DFT results

With r2SCAN, we obtain for tetragonal La2Pt4CuGa3 (P-4m2) a worst-axis resistivity scaling figure of merit ρ0 × λ of 31.9 ×10⁻¹⁶ Ω m². With r²SCAN+rVV10, we obtain for CuTe2 (Pnnm) a worst-axis resistivity scaling figure of merit ρ0 × λ of 17.3 ×10⁻¹⁶ Ω m².